Computed values

Crystal & Symmetry & Theory & Result \\
\hline
Al4AsSb3 & Pmm2 & r2SCAN & unit cell volume 221.6 Å³; number of formula units Z 1 \\
Zr2B & R3m & HSE06 & unit cell volume (hexagonal axes, 18 atoms) 306.4 Å³; volume per atom 17.02 Å³ \\
tetragonal CaTiO3 & - & PBEsol & unit cell volume (20 atoms) 221.5 Å³ \\
Lu2ScNbO7 & Cmcm & PBEsol & unit cell volume 529.9 Å³; number of formula units Z 4 \\